{"formula": "TiAl3N4", "sg": "I4/mmm", "xc": "MEAM (force field)", "unit cell volume [Å³]": 144.2, "number of formula units Z": 2}